compound & symmetry & measured & functional & remark & result \\
\hline
Ba2HoSbO6 & Fm-3m & - & DFT-r2SCAN & 4f levels left out & energy above hull 0.0 meV/atom; density 7.33 g/cm³; formation energy with spin-orbit coupling -2.967 eV/atom \\
Mg2CrF6 & P42/mnm & - & r2SCAN+U & - & energy above hull 33 meV/atom; density 3.47 g/cm³ \\
Na$_{2}$Li$_{2}$CeO$_{4}$ & C2/m & - & DFT-r2SCAN & - & energy above hull 36 meV/atom; cohesive energy 4.70 eV/atom; density 3.65 g/cm³ \\
C$_{12}$H$_{10}$BiI$_{3}$N$_{2}$ & P$\bar{1}$ & - & r2SCAN+rVV10 & - & energy above hull 204 meV/atom; cohesive energy 4.78 eV/atom; density 3.08 g/cm³; formation energy with spin-orbit coupling -0.045 eV/atom \\
RbPt2Te3 & R-3m & - & r2SCAN+rVV10 & - & energy above hull 0.0 meV/atom; cohesive energy 4.08 eV/atom; density 7.75 g/cm³; formation energy with spin-orbit coupling -0.617 eV/atom \\
Li$_{8}$NpSe$_{6}$ & R$\bar{3}$ & - & DFT-r2SCAN & - & energy above hull 3 meV/atom; cohesive energy 3.62 eV/atom; density 4.26 g/cm³; formation energy with spin-orbit coupling -1.475 eV/atom \\
BaTi2O5 & Pnma & BaTi2O5 (monoclinic, C2): density 5.2 g/cm³ (single crystal) & DFT-r2SCAN & - & energy above hull 1 meV/atom; cohesive energy 6.60 eV/atom; density 4.72 g/cm³ \\
Cs2KTlCl4 & P2/m & - & r2SCAN+rVV10 & - & energy above hull 39 meV/atom; cohesive energy 3.27 eV/atom; density 3.76 g/cm³; formation energy with spin-orbit coupling -1.985 eV/atom \\